Simulation summary

| Compound | Symmetry | Theory | Result |
|---|---|---|---|
| ScNb3O6 | P6_322, No. 182 | SCAN | magnetization M 0.00 μ_B/atom |
| La2ScGe2 | P4/mbm, No. 127 | DFT-r2SCAN | 4s orbital population per Ge atom (occupied states) 1.4; mean energy of the filled germanium 4s states measured from the Fermi level -8.18 eV; 4p orbital population per Ge atom (occupied states) 3.0; mean energy of the filled germanium 4p states measured from the Fermi level -2.10 eV |